{"compound": "Ba2Pd5Ge4", "space_group": "Fmmm", "method": "DFT (r2SCAN)", "reflectance at a wavelength of 450 nm [%]": 39, "reflectance at a wavelength of 550 nm [%]": 45, "reflectance at a wavelength of 633 nm [%]": 43, "reflectance at a wavelength of 650 nm [%]": 44}
{"compound": "Na(110) on BaO-terminated BaTiO₃(001) (cubic perovskite type)", "method": "r2SCAN+rVV10", "remark": "this method failed a lab check: a work of adhesion's change between two substrates", "W_sep [J m⁻²]": 0.35, "effective work of adhesion min(W_sep, 2γ_metal) [J m⁻²]": 0.35, "Young–Dupré contact angle [degrees]": 70}
{"compound": "GaCu₂Y₅", "space_group": "#140", "method": "DFT (r2SCAN)", "gallium site moment [μB]": 0.04}
{"compound": "Pd₂Y₇S₂", "system": "slab cut parallel to the (010) plane, slab thickness of about 15 Å, indexed in the ordered cell, Y atoms nearest the surface replaced with La", "method": "hybrid DFT (HSE06)", "mean density of states in a window of roughly ±0.2 eV centred on EF [states/eV per atom]": 0.788}
{"compound": "ZrF₄ (zirconium fluoride)", "space_group": "#14", "system": "aluminum atom occupying a zirconium lattice site, growth conditions most conducive to defect formation", "method": "r2SCAN with HSE06 band edges", "remark": "further charges may be stable", "charge-state 0 formation energy (EF at the VB maximum) [eV]": 2.97, "charge-state -1 formation energy (EF at the VB maximum) [eV]": 5.38}
{"compound": "HTeO₃", "space_group": "#33", "system": "oxygen vacancy, Wyck. 4a, frac. coords. 0.15 0.84 0.22", "method": "r2SCAN+rVV10 with HSE06 band edges", "remark": "further charges may be stable", "N_unpaired (q = +2)": 0.00, "N_unpaired (q = +1)": 1, "N_unpaired (q = 0)": 0.00}
{"compound": "LaSbF8", "space_group": "P21/m", "system": "holes", "method": "HSE06 + spin-orbit coupling", "remark": "The holes are so heavy that they may hop rather than move in bands, which the calculation assumes", "Seebeck coefficient (1e+18 cm⁻³ doping, 600 K) [uV/K]": 835, "Seebeck coefficient (1e+19 cm⁻³ doping, 600 K) [uV/K]": 637, "Seebeck coefficient (1e+20 cm⁻³ doping, 600 K) [uV/K]": 438, "Seebeck coefficient (1e+21 cm⁻³ doping, 600 K) [uV/K]": 238}
{"compound": "La2InRhO6", "space_group": "P21/c", "method": "DFT (r2SCAN)", "bulk elastic modulus [GPa]": 175}